Computed values

Calculations on KTiF₂Cl₂ (space group P4/mmm) with PET-OMat-S (machine-learned potential) yield a conventional cell volume (6 atoms) of 130.4 Å³. Calculations on InGe (space group F-43m) with r2SCAN meta-GGA yield a unit-cell volume (Z = 4) of 232.2 Å³.